DFT results

Q: What does r²SCAN with spin-orbit coupling give for HfTcSi [P-62m]?
A: The mean spin splitting at the Fermi level in r2SCAN is 46 meV.

Task: estimate the r²SCAN with spin-orbit coupling result for tetragonal Au3 Ba1 Ge1 [#107].
Answer: mean spin splitting at the Fermi level in r2SCAN 169 meV